Compound & Space group & lab value & Theory & Result \\
\hline
Ca2ZnSiI & R3m & - & r2SCAN+rVV10 & calculated density 3.89 g/cc; E$_{coh}$ per atom 3.40 eV per atom; Fermi-level density of states 0.274 per eV per atom \\
monoclinic PdCl$_{2}$ & C2/m & PdCl2 (orthorhombic, Pnnm): density = 4 g/cm³ (291 K) & optB86b-vdW & calculated density 4.22 g/cc; E$_{compound}$ − E$_{competing}$ phases 44 meV per atom \\